Computed values

Formula, Symmetry, Method, Remark, Total spin moment [μB per formula unit]
lutetium oxybromide (LuOBr), P4/nmm, HSE06+D3, -, 0.00
Te2Cl, C2/m, r²SCAN+rVV10, -, 0.00
Cu2CdSnSeS3, Cm, r2SCAN, -, 0.00
Li2Y2MgHfZr3N8, P3m1, PBEsol, -, 0.00
Ca2Ru3O8, C2/m, r2SCAN, other calculations of this phase find no net moment, 4.00
NpSn3, P4/mmm, MGGAC, -, 0.00
cubic Rb2TiF6, Fm-3m, r2SCAN, -, 0.00
Cs2HgSnS4, Fddd, PBE, -, 0.00
Fe2Ru9Zn, P4/mmm, PBEsol, another spin order may be lower, 0.78
NdMg35B72, P6/mmm, r2SCAN, 4f moments left out, 0.00
Sn3PI3, R3m, r²SCAN+rVV10, -, 0.00
AgFe3Se5, P1, r2SCAN, -, 0.00